Calculated properties

Task: estimate the r2SCAN+rVV10 result for Cd2As3I (space group C2/c).
Answer: average Bader charge of Cd 0.63 e, average Bader charge of As -0.24 e and average Bader charge of I -0.54 e

Q: What does DFT (r2SCAN) give for Sc3Pd2Al3Si (space group P-62m)?
A: The average Bader charge of Sc is 1.56 e, the average Bader charge of Pd is -2.34 e, the average Bader charge of Al is 0.95 e and the average Bader charge of Si is -2.85 e.

Q: What does r2SCAN+rVV10 give for spinel Yb2MnSe4?
A: The average Bader charge of Yb is 1.75 e, the average Bader charge of Mn is 1.19 e and the average Bader charge of Se is -1.17 e.

Task: estimate the DFT (r2SCAN) result for SrAg6O4 (space group Pnna).
Answer: average Bader charge of Ag 0.46 e, average Bader charge of Sr 1.62 e and average Bader charge of O -1.10 e

Task: estimate the DFT (r2SCAN) result for NZP-type RbTi2(PO4)3.
Answer: average Bader charge of Rb 0.90 e, average Bader charge of Ti 2.48 e, average Bader charge of P 3.91 e and average Bader charge of O -1.47 e

Task: estimate the r2SCAN+rVV10 result for C28H46Ni (space group P-1).
Answer: average Bader charge of Ni 0.80 e, average Bader charge of C -0.04 e and average Bader charge of H 0.01 e

Task: estimate the r2SCAN+rVV10 result for La6Ge3TeSe2 (space group C2/m).
Answer: average Bader charge of La 1.59 e, average Bader charge of Ge -1.83 e, average Bader charge of Te -1.29 e and average Bader charge of Se -1.38 e

Q: What does DFT (r2SCAN) give for FePdPtAu (space group P4mm)?
A: The average Bader charge of Fe is 0.86 e, the average Bader charge of Pd is -0.29 e, the average Bader charge of Pt is -0.49 e and the average Bader charge of Au is -0.09 e.

Q: What does r2SCAN+rVV10 give for chloroaniline (space group P21/c)?
A: The average Bader charge of C is 0.18 e, the average Bader charge of H is 0.09 e, the average Bader charge of N is -1.29 e and the average Bader charge of Cl is -0.31 e.

Task: estimate the DFT (r2SCAN) result for SrMg4Al (space group Pmma).
Answer: average Bader charge of Sr 1.24 e, average Bader charge of Mg 0.64 e and average Bader charge of Al -3.80 e

Q: What does r2SCAN+rVV10 give for Re2O5(SO4)2 (space group Pbcm)?
A: The average Bader charge of Re is 3.05 e, the average Bader charge of S is 4.06 e and the average Bader charge of O is -1.09 e.

Q: What does r2SCAN+rVV10 give for TlHSO4 (space group P21/c)?
A: The average Bader charge of Tl is 0.89 e, the average Bader charge of H is 0.66 e, the average Bader charge of S is 4.03 e and the average Bader charge of O is -1.39 e.